| Crystal | Symmetry | Method | Remark | Result |
|---|---|---|---|---|
| AgP$_3$S$_6$ | P2/c | r2SCAN + SOC | - | intrinsic electrical conductivity in the most conductive direction divided by the relaxation time at 900 K 0.00011 ×10¹⁸ per Ω m s; undoped σ/τ along the second-best conducting axis at 900 K 0.00011 ×10¹⁸ per Ω m s; electrical conductivity divided by relaxation time (undoped, third-best conducting axis, 900 K) 3.5e-05 ×10¹⁸ per Ω m s |
| BiZnSr2P | P2_1/m | r2SCAN + SOC | The undoped crystal's own electrons and holes change the coefficient by 10 μV/K or more up to 10¹⁸ per cm³ at 600 K and up to 10¹⁹ at 900 K, and the second set's often at heavier doping and lower temperature too. Those values hang on the gap, and on giving electrons and holes the same relaxation time. r2SCAN usually makes a gap too narrow | σ/τ (undoped, 300 K) 0.00041 ×10¹⁸ per Ω m s; σ/τ (undoped, 600 K) 0.092 ×10¹⁸ per Ω m s; σ/τ (undoped, 900 K) 0.68 ×10¹⁸ per Ω m s |
| MgSrBaP$_2$ | Cmc2$_1$ | r2SCAN + SOC | - | intrinsic σ/τ along the a axis at 900 K 0.0034 ×10¹⁸ per Ω m s; b-axis electrical conductivity per relaxation time σ/τ of the undoped material at 900 K 0.00082 ×10¹⁸ per Ω m s; intrinsic electrical conductivity in the c direction divided by the relaxation time at 900 K 0.0014 ×10¹⁸ per Ω m s |
| CaSb$_4$Te$_7$ | P$\bar{3}$m1 | HSE06 + SOC | - | σ/τ (undoped, 300 K) 0.024 ×10¹⁸ per Ω m s; σ/τ (undoped, 600 K) 0.32 ×10¹⁸ per Ω m s; σ/τ (undoped, 900 K) 0.94 ×10¹⁸ per Ω m s |
| BiSb$_3$S$_6$ | P2$_1$/m | r2SCAN + SOC | The undoped crystal's own electrons and holes change the coefficient by 10 μV/K or more up to 10¹⁹ per cm³ at 900 K, and the second set's often at heavier doping and lower temperature too. Those values hang on the gap, and on giving electrons and holes the same relaxation time. r2SCAN usually makes a gap too narrow. HSE06 gives these bands a gap of 1.24 eV | σ/τ (undoped, 600 K) 0.0012 ×10¹⁸ per Ω m s; σ/τ (undoped, 900 K) 0.032 ×10¹⁸ per Ω m s |